Computed values

At the r2SCAN+rVV10 level, monoclinic ordered NaI0.25Cl0.75 in P2/c shows a cell volume of 390.9 Å³, a number of atoms in the cell of 16 and a volume per atom of 24.43 Å³.
At the r2SCAN+SOC level, ZrRuAu2 in P4/mmm shows a unit cell volume (Z = 1) of 67.22 Å³.
At the MACE-MPA-0 (machine-learned potential) level, tetragonal La2CuSi in P4/mmm shows a unit cell volume (4 atoms) of 99.77 Å³ and a volume per atom of 24.94 Å³.
At the r2SCAN level, tetragonal Bi2ZnO4 in P4_2/mbc shows a unit cell volume (28 atoms) of 452.8 Å³ and a volume per atom of 16.17 Å³.